With DFT (r2SCAN), we obtain for Fe7Co in Pmmm an interband ε_2 at 3 eV of 16 and an interband ε_2 at 5 eV of 5.8.